First-principles data

Crystal, Space group, Method, Average net Bader charge per Na atom [e], Average net Bader charge per Be atom [e], Average net Bader charge per N atom [e]
NaBeN (sodium beryllium nitride), Cmce, r²SCAN, 0.82, 1.68, -2.51